Computed values

crystal, space group, system, functional, result
Zn4Si2O7(OH)2·H2O, Imm2, -, TASK, calculated smallest vertical gap minus fundamental gap at the TASK level 0.20 eV
Er(NO₃)₃, "P2₁/c, No. 14", -, r2SCAN+rVV10, electron effective mass me* along the b direction 2.6 m_e; electron effective mass along c 3.3 m_e; me* (⊥ bc) 24 m_e
η-Ti₄Cu₂O, -, "O 1s core level, reference: IrO2, in space group 136", r2SCAN meta-GGA, XPS binding energy referenced to EF 531.97 eV; core-level shift (CLS) 1.97 eV; initial-state BE shift 1.39 eV; final-state contribution to the CLS 0.58 eV
AgNi₂AsO₆, "R3, No. 146", spins ferromagnetic, GGA-PBEsol, ΔEf -0.8 eV per atom